formula & symmetry & case & theory & result \\
\hline
Ba$_2$CaO$_3$ & C2/c, monoclinic & +3.6% shear strain between [001] and [010] & r²SCAN & lowest optical phonon at the zone centre (negative if imaginary) 44.39 cm⁻¹; mean electronic relative permittivity 3.710; long-wavelength refractive index (mean over directions) 1.926 \\
Mg2Co5GaB2 & P4/mbm & - & r²SCAN & resistivity times mean free path along worst axis 23.0 ×10⁻¹⁶ Ω m² \\
orthorhombic CaCl$_2$ (010) covered by tetragonal Ba$_3$TiS$_5$ (001) & - & - & r²SCAN+rVV10 with HSE06 band edges & valence offset (film less substrate) 3.01 eV; conduction offset (film less substrate) -1.83 eV \\
cubic Si (111) covered by tetragonal AgAlSe$_2$ (110) & - & - & r²SCAN+rVV10 with HSE06 band edges & valence offset (film less substrate) -1.23 eV \\